First-principles data

With rigid-ion Morse (force field), we obtain for rhombohedral alite (Ca3SiO5) a unit cell volume (hexagonal axes, Z = 9) of 1132 Å³.
Calculations on Al2NiAg (P2/m, #10) with SevenNet-0 (machine-learned potential) yield a unit cell volume of 59.44 Å³ and a number of formula units Z of 1.
With DFT-r2SCAN, we obtain for TiV2Si6 (C222, #21) a unit cell volume of 233.3 Å³ and a number of atoms in the cell of 18.
With DFT-PBEsol, we obtain for PtPb2 (I4/mcm, #140) a unit cell volume of 278.4 Å³ and a number of atoms in the cell of 12.
With PBE+U, we obtain for SrGeVO4 (Pnma, #62) a unit cell volume of 418.3 Å³, a number of formula units Z of 4 and a volume per atom of 14.94 Å³.
With DFT-PBEsol, we obtain for Y4Si3Ge3 (Cm) a unit cell volume (20 atoms) of 405.6 Å³.
With DFT-r2SCAN, we obtain for Fe2P3O10Cl (Pmn21) a unit cell volume of 457.6 Å³ and a number of formula units Z of 2.
Calculations on Cd4STe3 (Amm2, #38) with DFT-PBEsol yield a unit cell volume (16 atoms) of 507.0 Å³.
Calculations on Ta3Au2 (I4/mmm, #139) with TM yield a unit cell volume of 173.6 Å³ and a number of atoms in the cell of 10.
Calculations on CaLaCo2 (Amm2, #38) with DFT-r2SCAN yield a unit cell volume (8 atoms) of 187.7 Å³.
Calculations on ScNi2Ga7 (I4/mmm) with SevenNet-0 (machine-learned potential) yield a unit cell volume (20 atoms) of 323.1 Å³ and a volume per atom of 16.15 Å³.
With MEAM (force field), we obtain for MnFe2Co2Ni7 (Pmmm, #47) a unit cell volume of 135.1 Å³, a number of formula units Z of 1 and a volume per atom of 11.26 Å³.
With PBE+D3(BJ), we obtain for 1T-NbSe2 (P-3m1) a unit cell volume of 61.98 Å³ and a number of atoms in the cell of 3.
Calculations on CaMgGa2 (Fm-3m, #225) with DFT-r2SCAN yield a unit cell volume of 338.1 Å³, a number of formula units Z of 4 and a volume per atom of 21.13 Å³.
With DFT-r2SCAN, we obtain for NiSi2P3 (Imm2, #44) a unit cell volume (12 atoms) of 205.7 Å³.
Calculations on FeB-type EuCu with r²SCAN+rVV10 yield a unit cell volume of 193.1 Å³ and a number of atoms in the cell of 8.